Ga2CuAgTeS3 [Cm] by PBEsol => unit-cell volume 342.3 Å³, number of formula units Z 2, volume per atom 21.39 Å³
K2TiSi3O9 [R3] by r2SCAN+rVV10 => volume of the unit cell (hexagonal axes) 1267 Å³, number of atoms in the cell 90
InN [P4_2/mnm] by HSE06 => volume of the unit cell (Z = 4) 129.6 Å³
η-InCu2 [P6_3/mmc] by PBEsol => cell volume 88.11 Å³, number of formula units Z 2
HgCd2S3 [P3m1] by Stillinger-Weber (force field) => cell volume V (6 atoms) 149.6 Å³
Ga3InNAs3 [Pm] by r2SCAN+D3(BJ) => conventional cell volume 162.6 Å³, number of atoms in the cell 8
Hf2GeSn [P3m1] by PET-OMat-S (machine-learned potential) => volume of the unit cell 203.6 Å³, number of formula units Z 2
Fe2CuSrF8 [Cmmm] by PBEsol => cell volume (24 atoms) 323.3 Å³